{"compound": "C6H14O", "space_group": "C2/m", "method": "r2SCAN+SOC", "SOC-corrected r2SCAN band gap [eV]": 5.70}
{"compound": "cesium hexafluorozirconate", "space_group": "P-3m1", "system": "substitutional Al impurity at the Zr site (Al_Zr)", "method": "r2SCAN with HSE06 band edges", "remark": "further charges may be stable", "ZPL (e⁻ capture at q = 0) [eV]": 5.32, "reorganization energy for electron capture by the q = 0 defect [eV]": 2.52, "mean phonon energy of the q → q − 1 electron-capture transition with q = 0 [meV]": 56, "lower bound on the electron–phonon coupling strength (Huang–Rhys S) for electron capture at defect charge 0": 45.4, "configuration-coordinate crossing-point barrier for electron capture by the 0 charge state [eV]": 0.78, "luminescence peak if a centre of charge 0 captures an electron radiatively [eV]": 2.80}
{"compound": "monoclinic silver carbonate", "system": "substitutional Lu impurity at the Ag site (Lu_Ag), 25% Lu doping", "method": "rev-vdW-DF2", "calculated gap between the highest occupied and lowest unoccupied levels [eV]": 0.000}
{"compound": "cubic dysprosium oxide", "system": "substitutional Cl impurity at the O site (Cl_O), in the growth limit that most favours this defect", "method": "r2SCAN with HSE06 band edges", "remark": "further charges may be stable", "formation energy at the VBM for charge state +1 [eV]": -2.74, "formation energy at the VBM for charge state -1 [eV]": 7.46}
{"compound": "SnW2O8", "space_group": "P2/c", "method": "r2SCAN meta-GGA", "m*_DOS (electrons) [m₀]": 0.89, "effective density of states at the conduction band edge at 300 K [cm⁻³]": 2.1e+19, "splitting between the lowest and second-lowest conduction bands [eV]": 0.57, "m_h [m₀]": 7.0, "m*_DOS,h [m₀]": 11, "N_v at 300 K [cm⁻³]": 9.1e+20}
{"compound": "La3PdSi2", "space_group": "Pnma", "method": "r2SCAN meta-GGA", "net magnetic moment μ [μB per atom]": 0.2}
{"compound": "BaSi7N10", "space_group": "Pc", "system": "Si 2p core electrons, reference: silicon, in space group 227", "method": "r2SCAN meta-GGA", "core-level binding energy referenced to the VBM [eV]": 99.96, "XPS chemical shift [eV]": 1.17, "initial-state BE shift [eV]": -0.38, "core-level shift due to final-state effects [eV]": 1.56}
{"compound": "Y2PtGa", "space_group": "P4/mmm", "method": "r2SCAN meta-GGA", "nearest-neighbour Y–Pt distance [Å]": 3.02, "nearest-neighbour Y–Ga distance [Å]": 3.10}
{"compound": "KBr2F8", "space_group": "C2/m", "method": "r2SCAN+rVV10 shifted to the HSE06 gap", "calculated offset of the absorption onset above the band gap [eV]": 0.05, "threshold energy for direct absorption of 10 per micrometer [eV]": 1.35, "maximum theoretical PV efficiency for a 0.5-micrometer-thick absorber (direct absorption only) [%]": 19.1}
{"compound": "DySbI6", "space_group": "C2", "method": "r2SCAN+rVV10", "remark": "4f levels left out", "hull distance [meV atom⁻¹]": 3, "density ρ [g/cm3]": 5.17, "formation energy with SOC [eV per atom]": -0.969}
{"compound": "Sr2MnS2F2", "space_group": "P-4m2", "method": "r2SCAN meta-GGA", "heat of formation [eV per atom]": -2.8}
{"compound": "HoPt2In", "space_group": "P6_3/mmc", "method": "r2SCAN meta-GGA", "maximum phonon frequency [cm⁻¹]": 184, "average phonon frequency [cm⁻¹]": 105, "first-moment Debye temperature [K]": 201, "largest phonon DOS gap [cm⁻¹]": 40, "vibrational energy at 0 K [meV atom⁻¹]": 19.4, "specific heat capacity at constant volume c_V (T = 298 K) [J g⁻¹ K⁻¹]": 0.145}